Calculated properties

HSE06 + SOC gives mobile electrons in AuTe2Y (space group Amm2) a Seebeck coefficient S at room temperature and doping concentration 1e+18 cm⁻³ of -1 μV/K, a Seebeck coefficient S at room temperature and doping concentration 1e+19 cm⁻³ of -1 μV/K, a Seebeck coefficient S at room temperature and doping concentration 1e+20 cm⁻³ of -1 μV/K and a Seebeck coefficient S at room temperature and doping concentration 1e+21 cm⁻³ of 0 μV/K.
r2SCAN meta-GGA gives a (01-12)-oriented delafossite CuO2Sc surface (space group R-3m) a surface ionization potential of 4.75 eV.
r2SCAN meta-GGA predicts that InN2TiW (space group Amm2) has a density ρ of 9.01 g cm⁻³, a crystal binding energy relative to isolated atoms of 5.83 eV/atom and a total density of states (TDOS) at E_F of 0.36 per eV per atom.
r2SCAN meta-GGA gives AlSiTi (space group Cmcm) a ρλ along the worst axis of 27.9 ×10⁻¹⁶ Ω m².
As measured, Cl3F2K2Sb (phase not stated) has an optical gap of 4.01 eV. r2SCAN meta-GGA gives Cl3F2K2Sb (space group P212121) a theoretical band gap E_g of 4.57 eV.
r2SCAN meta-GGA predicts that RhPd4Pt15 (space group P4/mmm) has a net magnetization of 0.24 T and a degree of spin polarisation at the Fermi energy of -13 %.
PBEsol+SOC predicts that Co3Ni2Rh (space group P3m1) has a density of states within about 0.2 eV of the Fermi energy of 1.270 states/eV per atom, a largest local spin magnetic moment μ_spin of 1.700 μB and a largest orbital moment magnitude on any atom of 0.080 μB.
r2SCAN meta-GGA predicts that Cs3H7Mg2 (space group I4/mmm) has an energy spacing of the two uppermost valence bands of 0.19 eV.